Formula & Space group & Case & Theory & Remark & Result \\
\hline
HoS & Fm-3m & - & DFT (r2SCAN) & 4f levels left out & theoretical VBM–CBM gap 0.0 eV \\
monoclinic Cu2ZnSiSe3S & Cm, No. 8 & - & perturbation theory (r2SCAN) & - & ε_inf specified in the AMSET settings 7.9 \\
IrRhCoCu & P3m1 & - & DFT (PBEsol) & - & total magnetic moment per atom 0.7 μB/atom \\
Cu3Pt & Pmm2 & - & DFT (PBEsol) & - & cell volume per atom 12 A^3/atom \\
CaAg4Al6 & P-6m2 & - & DFT (r2SCAN) & - & plasma energy ħω_p 4.70 eV; vF,rms 6.84 ×10⁵ m/s; bulk resistivity × electron mean free path 18.4 ×10⁻¹⁶ Ω m²; ħω_p,min 4.12 eV; maximum plasma energy ħω_p 5.67 eV; figure of merit ρλ along the optimal transport axis 13.9 ×10⁻¹⁶ Ω m² \\
trigonal Ba3YRu2O9 & P-3m1, No. 164 & - & DFT (r2SCAN) & - & MFA critical temperature Tc 141 K; Curie–Weiss θ 140 K \\
triclinic Ca4MnN4 & P-1, No. 2 & - & DFT (r2SCAN) & - & formation energy per atom -1.0 eV per atom \\
cubic CoRhAl2 & Fm-3m, No. 225 & - & DFT (r2SCAN) & - & total magnetic moment per atom 0.0 μB/atom \\
monoclinic SrCa7Mn7TiO22 & Cm, No. 8 & - & r2SCAN+U & - & total magnetic moment per atom 0.4 μB/atom \\
monoclinic Fe4Co & C2/m, No. 12 & - & DFT (r2SCAN) & - & Co-site Vzz 2.18 ×10²¹ V/m²; asymmetry parameter of the electric field gradient at Co 0.01; Co quadrupolar coupling constant CQ (absolute value) 22.1 MHz; highest Co NQR frequency 4.74 MHz \\
LiAcBi & P-6m2 & (10-11) surface & DFT (r2SCAN) & - & r2SCAN E_ads(CH4, molecular) -0.48 eV \\
orthorhombic CuSbS & Pnma, No. 62 & (010) slab, thickness t = 5.9 Å & DFT (r2SCAN) & - & average distance from each atom to its closest neighbor 2.269 angstrom; separation of the film's two opposite outermost atomic planes 4.225 angstrom; shortest nearest-neighbor distance 2.150 angstrom \\
VGa & Cmcm & +1.5% biaxial strain in the (001) plane & hybrid DFT (HSE06) & - & lowest Γ-point phonon frequency excluding acoustic modes (imaginary reported as negative) -105.4 cm⁻¹ \\
Si3Se4 & C2/m & - & DFT (r2SCAN) & - & formation energy per atom 0.0 eV per atom \\
hexagonal SrCu4Al6 & P-6m2, No. 187 & - & DFT (r2SCAN) & - & formation energy per atom -0.3 eV per atom \\
orthorhombic Zr5Co2Au2 & Cmce, No. 64 & - & DFT (r2SCAN) & - & color coordinate L* 79; a* (CIELAB colour) 2; CIELAB b* 0.00; CIELAB chroma C* 2 \\
triclinic Nb2S9 & P-1, No. 2 & 600 K & r2SCAN+rVV10 & - & frequency ω at which the normalized cumulative κL of 100 nm grains reaches 50% 43 cm⁻¹; frequency ω at which the normalized cumulative κL of 100 nm grains reaches 90% 115 cm⁻¹ \\
Sc4Pt2Sn & P63/mmc & - & DFT (r2SCAN) & - & unscreened Drude plasma energy 2.22 eV; lowest principal unscreened plasma frequency 2.03 eV; ħω of the lowest plasmon 13.32 eV; solar absorptance of an opaque sample 45 %; daylight transmittance of a 10 nm film 37 %; width of the hyperbolic region 0.00 eV \\
NaMg2(SO3)2(OH)·H2O & P-1 & - & r2SCAN+rVV10 and r2SCAN & - & electron Fröhlich coupling constant 6.10; hole Fröhlich coupling constant 7.88; mean longitudinal optical phonon energy 61 meV \\
amorphous 44.6Al2O3–20.7K2O–26.4SiO2–8.3SrO (mol%) & - & - & r2SCAN+rVV10 & a learned potential made the glass & mass density (ρ) 2.59 g cm⁻³ \\
cubic Th7Pb & Fm-3m, No. 225 & - & DFT (r2SCAN) & - & mean Bader basin volume V_Bader of Th 30.9 Å³; mean Bader basin volume V_Bader of Pb 33.6 Å³ \\
cubic ScTiIrCu & F-43m, No. 216 & - & DFT (r2SCAN) & - & R at λ = 450 nm 31 %; R at λ = 550 nm 44 %; R at λ = 633 nm 56 %; R at λ = 650 nm 56 % \\
orthorhombic BaPdAs2 & Cmcm, No. 63 & electrons & HSE06 with spin–orbit coupling & - & Seebeck coefficient (1e+18 cm⁻³ doping, 600 K) 2 μV K⁻¹; Seebeck coefficient (1e+19 cm⁻³ doping, 600 K) 2 μV K⁻¹; Seebeck coefficient (1e+20 cm⁻³ doping, 600 K) 2 μV K⁻¹; Seebeck coefficient (1e+21 cm⁻³ doping, 600 K) 0 μV K⁻¹ \\
hexagonal MoNi5 & P-62m, No. 189 & - & OFR2 & - & density of states within about 0.2 eV of the Fermi energy 1.154 states/eV per atom \\